With r2SCAN+U, we obtain for AcMoO3 (space group Imma) an effective mass of holes in the a direction of 2.7 m_0, a hole effective mass along the c axis of 4.6 m_0 and a hole mass along the b-axis of 5.9 m_0.

Calculations on K2ErBiSe4 (space group P2/m, No. 10) with r2SCAN+rVV10 yield a hole effective mass at 2° from the a axis of 0.50 m_0, a hole mass along the b-axis of 2.1 m_0 and a hole effective mass at 2° from the c* axis of 6.7 m_0.

Calculations on CuPtWO6 (space group Pc, No. 7) with r2SCAN yield a hole effective mass at 4° from the c* axis of 1.9 m_0, a hole effective mass at 4° from the a axis of 8.6 m_0 and a hole mass along the b-axis of 17 m_0.

Calculations on Rb2UOS3 (space group Immm) with r2SCAN+rVV10 yield a hole mass along the b-axis of 0.47 m_0, an effective mass of holes in the a direction of 11 m_0 and a hole effective mass along the c axis of 36 m_0.

Calculations on AcCuOsO6 (space group P1) with r2SCAN yield a hole mass mh at 19° off the b-axis of 6.2 m_0 and a hole effective mass at 20° from the c* axis of 9.6 m_0.

Calculations on NbO2F (niobium dioxide fluoride) (space group Ima2, No. 46) with r2SCAN yield a hole effective mass along the c axis of 1.9 m_0, an effective mass of holes in the a direction of 2.8 m_0 and a hole mass along the b-axis of 2.9 m_0.

Calculations on Ba2CuAmO6 (space group I4/mmm, No. 139) with r2SCAN yield a m* of holes parallel to the (001) plane of 8.0 m_0.